Computed values

ZrNi₅P (P4/mmm, #123) by r2SCAN meta-GGA -> C11 266 GPa, C12 171 GPa, C13 142 GPa, C33 274 GPa, C44 58.2 GPa, C66 86.7 GPa
Suzuki-type Li₆CoCl₈ by r2SCAN+U -> C11 53.2 GPa, C12 19.8 GPa, C44 23.1 GPa
La₃Pd₂Sn₃ (Cmcm, #63) by r2SCAN meta-GGA -> C11 133 GPa, C12 54.4 GPa, C13 54.6 GPa, C22 110 GPa, C23 36.8 GPa, C33 114 GPa
K₂Y₂ZrSe₆ (C2/m, #12) by r2SCAN+rVV10 -> C46 6.9 GPa
CaVO₃ (P1̄, #2) by r2SCAN+U -> C44 62.6 GPa, C55 54.9 GPa, C66 70.4 GPa, C14 -0.5 GPa, C15 -1.5 GPa, C16 13.0 GPa
La6CuTe5 (C2/m) by r2SCAN+rVV10 -> C46 16.6 GPa
C₂H₉GeNO (Pnma, #62) by r2SCAN+rVV10 -> C11 15.8 GPa, C12 4.1 GPa, C13 7.0 GPa, C22 17.0 GPa, C23 3.1 GPa, C33 14.9 GPa
La3Cu3Au (Imm2) by r2SCAN meta-GGA -> C11 70.9 GPa, C12 45.0 GPa, C13 41.3 GPa, C22 77.1 GPa, C23 59.6 GPa, C33 74.2 GPa